Calculated properties

RbTaP2O8 [C2/m], +1.5% uniaxial strain along [001], other dimensions held by AM05 => computed band gap 3.5 eV
NaAg5Br8 [No. 82] by HSE06 => computed band gap 0.0 eV
WMoC2 [No. 25] by r²SCAN => computed band gap 0.0 eV [experiment: WMoC2 (hexagonal, P-6m2): band gap = 0 eV (a metal, no gap)]
ThCr2Si2-type LaCo2Si2 [No. 139] by HSE06 => computed band gap 0.0 eV
Au3(AsF6)2F6 [No. 14] by HSE06 => computed band gap 2.7 eV
Ba2CuZnO2Se2 [No. 156] by HSE06 => computed band gap 0.5 eV
K2CrO4 [Pnma] by HSEsol => computed band gap 4.7 eV
Zn4GeSiO8 [F-43m] by evGW0 => computed band gap 5.0 eV
BaAlSbSe4 [No. 11] by HSE06 => computed band gap 2.4 eV
C6H12N2O6P2Zn2 [No. 14] by HSE06 => computed band gap 7.1 eV
LiCrH4 [No. 141] by r²SCAN => computed band gap 0.0 eV
Ag2CdGeO4 [I-4] by HSE06 => computed band gap 1.2 eV